At the r²SCAN+U+rVV10 level, Rb₃MnCl₇ (rubidium manganese chloride) in No. 127 shows a VBM offset between the two spin channels of 0.02 eV and a CBM offset between the two spin channels of 1.75 eV.

At the r²SCAN+rVV10 level, Ac3InSe6 in Cmc21 shows a calculated min. direct gap of 2.43 eV.

At the r²SCAN level, an interstitial H atom (Hᵢ) in Ni₄Ga₃Ge₄ (nickel gallium germanide) in No. 166 (remark: in a cell of 33 atoms) shows a binding energy for single-H insertion of -0.92 eV and a relaxation volume of one H interstitial of 4.0 Å^3.

According to r²SCAN, the 119Sn Mössbauer spectrum of Sr2ScRh4Sn3 in P-4m2 has an average Mössbauer isomer shift (IS) referenced to CaSnO₃ or SnO₂ of 1.69 mm/s.

At the r²SCAN shifted to the HSE06 gap level, PrY3V4O16 in C222 shows a long-wavelength refractive index of 2.02, a high-frequency relative permittivity of 4.07, a refractive index n (λ = 589 nm) of 2.07, a birefringence in the long-wavelength limit of 0.166, a birefringence at a wavelength of 589 nm of 0.180 and an Abbe number V_d of 28.

At the r²SCAN+rVV10 with HSE06 band edges level, nickel antimonide (101̄1) deposited on Sr₂In₂O₅ (100) (remark: this method failed a lab check: a barrier's change between two metals on one substrate) shows a Schottky barrier to the conduction band of 0.84 eV and a Schottky barrier to the valence band of 1.46 eV.

At the r²SCAN level, La₅B₂O₂N₄ in No. 12 shows an electric field gradient V_zz at B of 1.73 ×10²¹ V/m², an EFG asymmetry (B) of 0.27, an unsigned quadrupole coupling constant (QCC) of B of 1.69 MHz, a frequency of the uppermost B NQR line of 0.858 MHz, an electric field gradient V_zz at O of -1.02 ×10²¹ V/m² and an EFG asymmetry (O) of 0.61.

At the r²SCAN+rVV10 level, Tl₆SCl₄ in No. 128 shows a hydrostatic pressure coefficient of the energy gap of -133 meV/GPa, a calculated dE_g/d ln V of 3.00 eV, a calculated slope of the minimum direct gap vs. ln(V/V_0) of 3.00 eV and a bulk modulus of 22.6 GPa.

According to r²SCAN, Ba₄SrAu intermetallic in No. 11 has an electric field gradient V_zz at Sr of 1.53 ×10²¹ V/m², an EFG asymmetry (Sr) of 0.89, an unsigned quadrupole coupling constant (QCC) of Sr of 11.3 MHz and a frequency of the uppermost Sr NQR line of 1.76 MHz.

According to r²SCAN+D3(BJ), MgZn3O4 in P-4m2 has a mean electronic dielectric constant ε_∞ of 3.871 and a direction-averaged n(0) of 1.968.

According to HSE, the (31-1) surface of Hf3Sn2S8 in C2/m (ending in S over S and Hf, from the bulk band edges) has a surface ionisation energy of 5.81 eV.

At the r²SCAN+rVV10 level, Y₅GaTe₅ (yttrium gallium telluride) in No. 12 shows a N_4d(E_F) of Y in states/(eV·Y atom) of 0.14, a N_4s(E_F) of Ga in states/(eV·Ga atom) of 0.00, a N_4p(E_F) of Ga in states/(eV·Ga atom) of 0.29, a N_5s(E_F) of Te in states/(eV·Te atom) of 0.001 and a N_5p(E_F) of Te in states/(eV·Te atom) of 0.036.